Simulation summary

rhombohedral Mg2BiS (R-3m) / DFT-r2SCAN / Bi 6s orbital occupancy per atom: 1.9 / occupied Bi 6s band center relative to the Fermi level: -11.28 eV / Bi 6p orbital occupancy per atom: 4.3 / occupied Bi 6p band center relative to the Fermi level: -2.80 eV / S 3p orbital occupancy per atom: 5.4 / occupied S 3p band center relative to the Fermi level: -5.09 eV
MgPH (C2), carriers: holes / DFT-HSE06 / smallest principal hole effective mass (HSE06): 0.40 m0 / largest principal hole effective mass (HSE06): 15.19 m0 / assured m*_DOS,h (HSE06): 2.43 m0 / HSE06 hole complexity factor: 4.3 / assured valence-band Fermi surface complexity factor N_v*K* from HSE06: 2.2 / minimum vertical separation between the two highest valence bands near the VBM (HSE06): 0.02 eV